DFT results

InZnF3 (Pm-3m) was studied in DFT (r2SCAN), where its elastic constant (C11) equals 125 GPa, its elastic constant (C12) equals 66.0 GPa and its elastic constant (C44) equals 31.5 GPa.
Bi2CuSe4O12 (P21/c) was studied in DFT (r2SCAN), where its elastic constant (C11) equals 61.2 GPa, its elastic constant (C12) equals 24.1 GPa, its elastic constant (C13) equals 29.1 GPa, its elastic constant (C22) equals 50.8 GPa, its elastic constant (C23) equals 36.6 GPa and its elastic constant (C33) equals 104 GPa.
Within DFT (r2SCAN), half-Heusler CdLiAs (F-43m) is found to have an elastic constant (C11) of 91.9 GPa, an elastic constant (C12) of 32.8 GPa and an elastic constant (C44) of 37.1 GPa.
Within DFT (r2SCAN), Zn5Ni2Ca (Immm) is found to have an elastic constant (C11) of 95.4 GPa, an elastic constant (C12) of 50.3 GPa, an elastic constant (C13) of 47.9 GPa, an elastic constant (C22) of 139 GPa, an elastic constant (C23) of 54.7 GPa and an elastic constant (C33) of 90.9 GPa.